Computed values

HSE06 run on TiNb5Mo6 (Immm), (001) surface, 13.5 Å film finished: work function = 4.65 eV
r²SCAN run on ZrTiInN (10-10) (P-3m1, No. 164), top layer In (out of ZrTiIn), then ZrTi (out of ZrTiIn) and 2 N finished: work function = 3.79 eV
r²SCAN run on Lu2Ni2Al (112) (Immm, No. 71), treated as non-magnetic finished: work function = 3.76 eV
r²SCAN run on LaPdCuSn2 (010) (P2_1/m, No. 11), film 11.1 angstroms in thickness finished: work function = 4.02 eV